Calculated properties

HfCo3Zn2 (P4/mmm), in the VCo3Zn2 lattice; r²SCAN; softest optical mode frequency at q = 0 (negative if unstable): 114.8 cm-1
TiTaMo2 (F-43m); PET-OMat-S (machine-learned potential); softest optical mode frequency at q = 0 (negative if unstable): 143.9 cm-1